Computed values

amorphous Ge44In11Se27Te18 / r2SCAN with HSE06's shift (remark: a learned potential made the glass) / refractive index at 1550 nm: 4.337
natrite (disodium carbonate), (101) facet, NaCO2 termination above O, from the bulk band edges / r²SCAN / surface ionization energy: 4.95 eV
Ta2Mo5 in I4/mmm / r²SCAN / lowest optical phonon at the zone centre (negative if imaginary): 75.40 cm⁻¹
In2TeSe4 in I4/m, T/K = 600 / r2SCAN+rVV10 / lattice thermal conductivity (a): 1.4 W/(m K) / lattice thermal conductivity (b): 1.4 W/(m K) / lattice thermal conductivity (c): 1.9 W/(m K)
Na3PtH4 in Cmcm / r²SCAN (remark: without LO-TO splitting) / highest zone-center phonon frequency: 2040 cm-1
alpha-quartz germanium(IV) oxide in P3_121, +0.75% axial strain in the [1-100] direction / PBEsol / mean electron effective mass: 0.40 m_e
ZrVO4 in P2/c / r2SCAN+U / hole mass (at 11° from the normal to the bc plane): 2.3 m_e / hole mass (along b): 6.7 m_e / hole mass (at 11° from c): 10 m_e
MnAuZn in I4mm / r2SCAN with spin–orbit coupling / orbital moments (spins along c, Au): 0.022 μB / orbital moments (spins along c, Zn): -0.001 μB / orbital moments (spins along b, Au): 0.038 μB / orbital moments (spins along b, Zn): -0.002 μB
La5ZnAl4 in P4/mmm / r²SCAN / reflectance (450 nm): 69 % / reflectance (550 nm): 59 % / reflectance (633 nm): 58 % / reflectance (650 nm): 59 %
Cu8Ge3 (113) in C2/m / r²SCAN / work function: 4.73 eV
CaLa2Te3 (10-10) in P-3m1, 7.8 Å thick / LDA (remark: doubtful: it includes the strain energy of another functional's geometry) / surface energy: 1.12 J/m2
CdZrSi2O7 in C2 / HLE16 / theoretical band gap: 4.87 eV